First-principles data

crystal, space group, functional, remark, result
LiBeSb, P6₃mc, r²SCAN, signs depend on the cell's orientation, ions' part of the Pockels coefficient (r33) -0.35 pm/V; ions' part of the Pockels coefficient (r51) 0.23 pm/V; ions' part of the Pockels coefficient (r13) -0.28 pm/V
SrAlSi₅O₂N₇, P1, r²SCAN, signs depend on the cell's orientation, ions' part of the Pockels coefficient (r22) 3.47 pm/V; ions' part of the Pockels coefficient (r11) 2.60 pm/V; ions' part of the Pockels coefficient (r12) -1.72 pm/V; ions' part of the Pockels coefficient (r23) 1.56 pm/V; ions' part of the Pockels coefficient (r62) 0.97 pm/V; ions' part of the Pockels coefficient (r33) -0.82 pm/V
ordered Mg₀.₇₅Cd₀.₂₅O, Pmn2₁, r²SCAN, signs depend on the cell's orientation, ions' part of the Pockels coefficient (r33) -2.04 pm/V; ions' part of the Pockels coefficient (r13) 0.78 pm/V; ions' part of the Pockels coefficient (r23) 0.75 pm/V; ions' part of the Pockels coefficient (r42) 0.62 pm/V; ions' part of the Pockels coefficient (r51) 0.56 pm/V
ZnInAlTe₂Se₂, P1, r²SCAN and r²SCAN+rVV10, signs depend on the cell's orientation, ions' part of the Pockels coefficient (r63) 1.07 pm/V; ions' part of the Pockels coefficient (r52) 0.16 pm/V; ions' part of the Pockels coefficient (r41) 0.19 pm/V; ions' part of the Pockels coefficient (r11) 0.32 pm/V; ions' part of the Pockels coefficient (r53) 0.40 pm/V; ions' part of the Pockels coefficient (r42) -0.02 pm/V
Ca2In2O5, Ima2, r²SCAN, signs depend on the cell's orientation, ions' part of the Pockels coefficient (r33) -2.15 pm/V; ions' part of the Pockels coefficient (r51) 0.93 pm/V; ions' part of the Pockels coefficient (r13) 0.45 pm/V; ions' part of the Pockels coefficient (r42) 0.42 pm/V; ions' part of the Pockels coefficient (r23) 0.16 pm/V
Ca₄BiPO, I4mm, r²SCAN, signs depend on the cell's orientation, ions' part of the Pockels coefficient (r13) 1.45 pm/V; ions' part of the Pockels coefficient (r33) 0.08 pm/V; ions' part of the Pockels coefficient (r51) -0.03 pm/V
LaP₃O₉, C222₁, r²SCAN, signs depend on the cell's orientation, ions' part of the Pockels coefficient (r63) 0.98 pm/V; ions' part of the Pockels coefficient (r41) 0.42 pm/V; ions' part of the Pockels coefficient (r52) 0.12 pm/V
ordered InSe₀.₇₅S₀.₂₅, P6₃mc, r²SCAN and r²SCAN+rVV10, signs depend on the cell's orientation, ions' part of the Pockels coefficient (r13) -0.03 pm/V; ions' part of the Pockels coefficient (r51) -0.07 pm/V; ions' part of the Pockels coefficient (r33) -0.13 pm/V
KTbGeS4, P21, r²SCAN and r²SCAN+rVV10, signs depend on the cell's orientation, ions' part of the Pockels coefficient (r22) -2.10 pm/V; ions' part of the Pockels coefficient (r32) 0.49 pm/V; ions' part of the Pockels coefficient (r52) -0.70 pm/V; ions' part of the Pockels coefficient (r43) 0.08 pm/V; ions' part of the Pockels coefficient (r12) 0.17 pm/V; ions' part of the Pockels coefficient (r61) -0.06 pm/V
MgZnSe2, I-42d, r²SCAN and r²SCAN+rVV10, signs depend on the cell's orientation, ions' part of the Pockels coefficient (r41) 0.08 pm/V; ions' part of the Pockels coefficient (r63) 0.14 pm/V
ZnGeO₃, Amm2, r²SCAN, signs depend on the cell's orientation, ions' part of the Pockels coefficient (r33) -2.05 pm/V; ions' part of the Pockels coefficient (r42) -0.05 pm/V; ions' part of the Pockels coefficient (r23) 0.25 pm/V; ions' part of the Pockels coefficient (r51) 0.45 pm/V; ions' part of the Pockels coefficient (r13) 0.47 pm/V
Sr₂MgAsP, Cmc2₁, r²SCAN and r²SCAN+rVV10, signs depend on the cell's orientation, ions' part of the Pockels coefficient (r33) -1.57 pm/V; ions' part of the Pockels coefficient (r23) 0.84 pm/V; ions' part of the Pockels coefficient (r42) 0.65 pm/V; ions' part of the Pockels coefficient (r13) 0.47 pm/V; ions' part of the Pockels coefficient (r51) 0.08 pm/V
In₂Se₃, Cc, r²SCAN and r²SCAN+rVV10, signs depend on the cell's orientation, ions' part of the Pockels coefficient (r33) -4.56 pm/V; ions' part of the Pockels coefficient (r23) 2.79 pm/V; ions' part of the Pockels coefficient (r21) -1.14 pm/V; ions' part of the Pockels coefficient (r62) -1.00 pm/V; ions' part of the Pockels coefficient (r42) 1.17 pm/V; ions' part of the Pockels coefficient (r13) 1.39 pm/V